DFT-r2SCAN predicts that Hf2IrNi3 (space group R-3m) has a unit cell volume (hexagonal axes) of 256.7 Å³ and a number of atoms in the cell of 18.